Calculated properties

| Formula | Symmetry | System | Functional | Remark | Result |
|---|---|---|---|---|---|
| SnSiGe3O9 | C2 | - | PBEsol | - | hole mass (harmonic mean over directions) 2.415 m_e; highest zone-centre vibration of the computed cell 911.4 cm⁻¹ |
| BaBeSnO4 | Cm | - | PBEsol | - | hole mass (harmonic mean over directions) 2.661 m_e |
| PbI2 | - | freestanding sheet | PBEsol | - | hole mass (harmonic mean over directions) 1.131 m_e |
| K3Au3P2 | R-3m | - | PBEsol | doubtful | hole mass (harmonic mean over directions) 0.462 m_e |
| Nb2TaLiO8 | P-1 | - | PBEsol | doubtful | hole mass (harmonic mean over directions) 2.238 m_e |
| InAl2Cu4BS8 | C2 | - | r2SCAN | - | hole mass (harmonic mean over directions) 0.936 m_e; median energy of the optical transitions 6.155 eV; energy of mixing from Cu2AlBS4 and Cu2AlInS4 in the I-4 structure 40.27 meV/atom |
| CdKCO3F | P-6m2 | - | r2SCAN | doubtful | hole mass (harmonic mean over directions) 5.736 m_e |
| ordered Cd0.2Zn0.8Se0.2Te0.8 | Cm | +2.4% shear strain between [0001] and [1-100] | PBEsol | doubtful: it relaxed to a cell whose proportions differ from the given one's by over 8% | hole mass (harmonic mean over directions) 0.200 m_e; energy relative to the unstrained cell 0.917 meV/atom; shear stress 0.437 GPa |
| ZnGeIn2O5 | P3m1 | - | r²SCAN+rVV10 | doubtful | hole mass (harmonic mean over directions) 1.644 m_e |
| LiBrF2 | P63/mmc | - | PBEsol | - | hole mass (harmonic mean over directions) 0.924 m_e |
| Hf7Pb2O16 | R-3 | +5.4% shear strain between [1-100] and [0001] | r2SCAN | doubtful | hole mass (harmonic mean over directions) 1.073 m_e |
| Mo3S3Se2Te | Cm | - | rev-vdW-DF2 | - | hole mass (harmonic mean over directions) 0.976 m_e |